Simulation summary

CdF6Pt (P-31c, no. 163) by r2SCAN meta-GGA → splitting of the top two valence bands 0.00 eV
BaBr6CsSc (P-31c, no. 163) by r²SCAN+rVV10 → splitting of the top two valence bands 0.00 eV
Li4Se8Sn3 (R-3m, no. 166) by r2SCAN meta-GGA → splitting of the top two valence bands 0.00 eV
C6H2O2F4 (P2_1/c, no. 14) by r²SCAN+rVV10 → splitting of the top two valence bands 0.00 eV
AuBiCl6Na2 (P1, no. 1) by r²SCAN+rVV10 → splitting of the top two valence bands 0.33 eV
LiN4ReSr2 (P2_1/m, no. 11) by r2SCAN meta-GGA → splitting of the top two valence bands 0.19 eV
Br2GeSr3 (Immm, no. 71) by r²SCAN+rVV10 → splitting of the top two valence bands 0.64 eV
Br6ClRb (P1, no. 1) by r²SCAN+rVV10 → splitting of the top two valence bands 0.07 eV
BaBr8Li2Th (P2/m, no. 10) by r²SCAN+rVV10 → splitting of the top two valence bands 0.01 eV
CaS4Sn2 (Pnma, no. 62) by r²SCAN+rVV10 → splitting of the top two valence bands 0.00 eV
Cd2Cl9K3Sr (P-3m1, no. 164) by r²SCAN+rVV10 → splitting of the top two valence bands 0.00 eV
GeHf2O8Zr (I-42m, no. 121) by r2SCAN meta-GGA → splitting of the top two valence bands 0.00 eV